First-principles data

crystal, symmetry, case, method, remark, result, expt.
La4Bi2Te, I4/mmm, -, r2SCAN+rVV10, -, volume 34.6 Å^3/atom, -
Li3La2NpS6, C2/m, -, r2SCAN shifted to the HSE06 gap, -, refractive index along c* at a wavelength of 589 nm 2.37; RI at 589 nm (vibration direction 27° from a) 2.88; 589 nm refractive index along an indicatrix axis inclined at 27° to b 2.92, -
ordered Hf0.4Zr0.6N, #139, -, GGA-PBEsol, -, volume 11.6 Å^3/atom, -
In2TeS2, #109, -, r2SCAN+rVV10, -, bulk modulus 20 GPa, -
zirconium pentatelluride (ZrTe5), #63, -, r2SCAN+rVV10, -, volumetric mass density 5.95 g/cm3; formation energy with respect to competing phases -19 meV/atom; E_coh 3.66 eV atom⁻¹; DOS at EF 0.03 per eV per atom, density 6.102 g/cm³ (X-ray lattice constants)
Al0.55Ge0.4Si0.05O1.72 glass, -, -, r2SCAN+rVV10, a learned potential made the glass, isochoric specific heat capacity from harmonic phonons at 100 K 0.211 kJ/(kg K); isochoric specific heat capacity from harmonic phonons at 150 K 0.344 kJ/(kg K); isochoric specific heat capacity from harmonic phonons at 200 K 0.456 kJ/(kg K); isochoric specific heat capacity from harmonic phonons at 250 K 0.548 kJ/(kg K); isochoric specific heat capacity from harmonic phonons at 300 K 0.620 kJ/(kg K); isochoric specific heat capacity from harmonic phonons at 400 K 0.721 kJ/(kg K), -
YAgTe2, C2, -, r2SCAN+rVV10, -, E_above_hull 60 meV/atom; E_coh 4.15 eV atom⁻¹; volumetric mass density 6.48 g/cm3; formation enthalpy with spin-orbit coupling -1.015 eV atom⁻¹, "YAgTe2 (trigonal, CuScS2 type, P3m1): density 6.6 g/cm³ (X-ray)"
Zr0.41Ca0.27Hf0.23Cu0.09 glass, -, -, r²SCAN, a learned potential made the glass; the alloy has partly unmixed; not converged, S(300 K) 1.8 μV K⁻¹, -
luzonite-type In0.25Ga0.75P, -, "interstitial hydrogen, at the allowed chemical potentials that minimize its formation energy", r2SCAN with HSE06 band edges, -, midgap formation energy 2.07 eV, -
Ag6SnWS8, #216, -, r²SCAN, -, volume 25.4 Å^3/atom, -
Cs2AgNbS4, #70, -, r2SCAN+rVV10, -, effective mass of electrons 3.70 m_e, -
aluminum (Al), #166, "(0001) slab, 14.0 Å thick film", GGA-PBEsol, doubtful, electronic density of states near the Fermi level (within about 0.2 eV) 0.433 states/eV per atom, -
Y3Au5Al6, Pmmn, -, r²SCAN, -, plasma energy ħω_p 3.02 eV; √⟨v_F²⟩ 4.10 ×10⁵ m/s; product of resistivity and mean free path 25.7 ×10⁻¹⁶ Ω m²; smallest intraband plasma frequency 1.53 eV; Drude plasma energy (maximum over directions) 4.34 eV; ρ × λ (best axis) 13.6 ×10⁻¹⁶ Ω m², -
CaAgRhH6, #216, -, GGA-PBEsol, -, lowest optical phonon frequency at Γ (imaginary shown as negative) -132.8 cm⁻¹; average high-frequency dielectric constant 5.955; directionally averaged long-wavelength refractive index 2.440; birefringence (ne − no) 0.000, -
BiGa2Te4, P4/nnc, -, r2SCAN+rVV10, -, magnetic moment 0.00 μB/atom, -
MgHf2Ru5B2, #127, -, r²SCAN, -, plasma energy ħω_p 3.49 eV; √⟨v_F²⟩ 2.79 ×10⁵ m/s; product of resistivity and mean free path 12.6 ×10⁻¹⁶ Ω m²; smallest intraband plasma frequency 2.61 eV; Drude plasma energy (maximum over directions) 4.79 eV; ρ × λ (best axis) 7.58 ×10⁻¹⁶ Ω m², -